AuScS₂ (gold scandium sulfide) [R3m] was studied in r2SCAN, where its Vzz at the Sc nucleus equals -0.107 ×10²¹ V/m², its electric field gradient asymmetry η at the scandium nucleus equals 0.00, its size of the Sc NMR quadrupolar coupling CQ equals 0.568 MHz and its max. NQR freq. (Sc) equals 0.122 MHz.